First-principles data

HfMg2N2 (R-3m) by r2SCAN+rVV10 => B0 128 GPa
Zr3Li14K2O14 (Immm) by DFT-r2SCAN => constant-volume specific heat capacity at 298 K 0.898 J g⁻¹ K⁻¹
P-6m2 WC(10-11) on Immm Rb2PtS2(011) by r2SCAN+rVV10 => shortest interatomic distance across the interface 2.52 Å, interface dipole Δ 2.74 eV
BaZnGa2Al (I-4m2), +1% uniaxial strain along [001] by DFT-PBEsol => lowest Γ-point phonon frequency excluding acoustic modes (imaginary reported as negative) 74.29 1/cm
ZnSnCdO3 (P2_1/m), neutral cadmium-on-tin antisite (CdSn), 24-atom supercell, elemental reference states by HSE06+D3(BJ) (remark: doubtful: it includes the strain energy of another functional's geometry) => defect formation energy 1.7 eV
Y3CBr5 (P-1) by r2SCAN+rVV10 => CBM effective mass 1.80 m_e
PtSeS (P3m1), S 2p core level, reference: 2H-TaS2, in space group 194 by DFT-r2SCAN => core-electron binding energy (CEBE) measured from the VB top 161.83 eV, core-electron binding energy shift (ΔCEBE) 1.02 eV, initial-state CLS 1.27 eV, screening correction to the initial-state core-level shift -0.25 eV
spinel Sn3N4 (Fd-3m), electrons by HSE06 with spin–orbit coupling => 600 K Seebeck coefficient when doped to 1e+18 carriers per cubic centimeter -330 uV/K, 600 K Seebeck coefficient when doped to 1e+19 carriers per cubic centimeter -151 uV/K, 600 K Seebeck coefficient when doped to 1e+20 carriers per cubic centimeter -45 uV/K
amorphous Ge23In5Te72 by r2SCAN+rVV10 (remark: a learned potential made the glass) => vibrational specific heat (harmonic, T = 500 K) 0.216 J g⁻¹ K⁻¹, vibrational specific heat (harmonic, T = 600 K) 0.217 J g⁻¹ K⁻¹
Mn5Ge3 (10-12) surface (P6_3/mcm), Ge-terminated, with Mn beneath by DFT-r2SCAN => outward displacement of the outermost Ge atoms relative to the slab centre 0.13 Å
Zn6As5 (R-3c) by DFT-r2SCAN => bare intraband plasma frequency ħω_p 2.73 eV, smallest principal Drude plasma energy ħω_p 2.28 eV, lowest plasmon excitation energy 15.74 eV, solar absorptance αs (opaque) 60 %, visible light transmittance of a 10 nm film 32 %, spectral width of the indefinite-permittivity range 0.00 eV
RuRh2O6 (P4_2/mnm) by DFT-r2SCAN (remark: the magnetic order is undecided) => maximum local moment m_max 0.26 μB, saturation magnetisation μ_0M_s 0.01 T, magnitude of the spin polarisation of the Fermi-level density of states 45 %, magnetic energy difference ΔE = E_other − EFM (lowest-energy other order) 3 meV per magnetic atom